First-principles data

FeGa2MgRu4 (P4/mmm, No. 123) by r2SCAN meta-GGA -> net spin moment 0.00 μB per atom
CuO6Y3 (P-1, No. 2) by r2SCAN+U -> net spin moment 0.00 μB per atom
BiFeO6SrTi (R3, No. 146) by r2SCAN+U -> net spin moment 0.00 μB per atom
NpO12Tl2U3 (R-3m, No. 166) by r2SCAN+U -> net spin moment 0.17 μB per atom